Simulation summary

At the DFT (PBE) level, La2PbSiO6 (I4/m) shows a cell volume V (Z = 2) of 276.6 Å³. At the SevenNet-0+D3(BJ) (machine-learned potential) level, C10H15N3O8 (P1) shows a cell volume (Z = 1) of 312.0 Å³. At the AM05 level, bismuth tantalate (BiTaO4) (I4_1/a) shows a unit cell volume (24 atoms) of 318.1 Å³. At the DFT (PBEsol) level, filled skutterudite LaRu4Sb12 shows a cell volume (Z = 2) of 791.5 Å³. At the r2SCAN+U level, cobalt hexafluorosilicate (CoSiF6) (R-3) shows a volume of the unit cell (hexagonal axes, 24 atoms) of 267.4 Å³ and a volume per atom of 11.14 Å³. At the DFT (PBE) level, ErFe6Al6 (Immm) shows a unit cell volume (Z = 2) of 364.0 Å³. At the HSE06 hybrid DFT level, CaZnZrF8 (I-4) shows a unit-cell volume (22 atoms) of 305.4 Å³ and a volume per atom of 13.88 Å³. At the PBE+U level, LiLaCrO4 (P4/nmm) shows a unit cell volume (Z = 2) of 167.6 Å³ and a volume per atom of 11.97 Å³. According to r2SCAN meta-GGA, Ga6AsSb5 (Pmm2) has a conventional cell volume of 333.3 Å³ and a number of atoms in the cell of 12. According to optB88-vdW, TaSn2S3Se3 (P3m1) has a volume of the conventional unit cell (9 atoms) of 215.9 Å³ and a volume per atom of 23.99 Å³. According to r2SCAN meta-GGA, Sr4Pt (P2/m) has a unit cell volume (5 atoms) of 231.4 Å³. According to r2SCAN meta-GGA, ordered Mg0.5Zn0.5S0.875Se0.125 (P3m1) has a unit cell volume of 343.0 Å³ and a number of atoms in the cell of 16. According to MACE-MPA-0 (machine-learned potential), ordered Si2.5Ge0.5N4 (R-3m) has a unit cell volume (hexagonal axes, 42 atoms) of 367.0 Å³ and a volume per atom of 8.737 Å³. At the PET-OMat-S (machine-learned potential) level, Ca8Zn3Ag (P422) shows a volume of the conventional unit cell (12 atoms) of 373.7 Å³. At the DFT (PBEsol) level, CoFe2Si (Fm-3m) shows a cell volume V of 167.7 Å³ and a number of atoms in the cell of 16. According to PET-MAD-S 1.6 (machine-learned potential), TaZrC2 (I4_1/amd) has a unit-cell volume of 192.5 Å³ and a number of formula units Z of 4.